Task: estimate the GW (G0W0 from HSE06) result for AgCuHgGeTe4 in I-4.
Answer: quasiparticle weight at valence top 0.72 and quasiparticle weight at conduction bottom 0.74

Q: What does GW (G0W0 from r2SCAN) give for CsUO₃Cl in P2₁/m?
A: The quasiparticle weight at valence top is 0.73 and the quasiparticle weight at conduction bottom is 0.69.